Simulation summary

CsKIn$_2$O$_2$ in Cm by r2SCAN+D3(BJ) => mean electronic relative permittivity 5.104, long-wavelength refractive index (mean over directions) 2.259
Sr$_2$SnPbO$_6$ in Cm by GGA-PBEsol => mean electronic relative permittivity 4.612, long-wavelength refractive index (mean over directions) 2.148
PbZnSSe in P3m1 by GGA-PBEsol (remark: doubtful) => mean electronic relative permittivity 9.676, long-wavelength refractive index (mean over directions) 3.111
BeMg$_3$TeS$_3$ in Cm by GGA-PBEsol => mean electronic relative permittivity 5.053, long-wavelength refractive index (mean over directions) 2.248
InAl$_4$SbAs$_4$ in Imm2, +0.5% (001) biaxial strain by r2SCAN+D3(BJ)-ATM => mean electronic relative permittivity 9.372, long-wavelength refractive index (mean over directions) 3.061
BeCd$_5$Te$_6$ in R3 by GGA-PBEsol (remark: doubtful) => mean electronic relative permittivity 8.502, long-wavelength refractive index (mean over directions) 2.916
RbMgCl3 in Pm-3m, +1% biaxial strain in the (110) plane, other dimensions held by AK13 => mean electronic relative permittivity 2.359, long-wavelength refractive index (mean over directions) 1.536
BaCaLi$_2$P$_2$ in P$\bar{3}$m1 by GGA-PBEsol (remark: doubtful) => mean electronic relative permittivity 9.216, long-wavelength refractive index (mean over directions) 3.036